First-principles data

Q: What does DFT-r2SCAN give for an intermetallic Zr₂Ru₅Ga₂(191) slab [Cmcm, #63]?
A: The adsorption energy of whole N2 in r2SCAN is -1.47 eV.